Simulation summary

When a native O interstitial in zircon-type HfSiO$_{4}$ is calculated with r2SCAN with HSE06 band edges (remark: further charges may be stable), the number of unpaired electrons (q = +1) is 1, the number of unpaired electrons (q = 0) is 0.00, the number of unpaired electrons (q = -1) is 1 and the number of unpaired electrons (q = -2) is 0.00.

When interstitial O in Rb2Bi2(SeO3)3F2 (Cm) is calculated with r2SCAN with HSE06 band edges (remark: further charges may be stable), the number of unpaired electrons (q = +1) is 1, the number of unpaired electrons (q = 0) is 0.00 and the number of unpaired electrons (q = -2) is 0.00.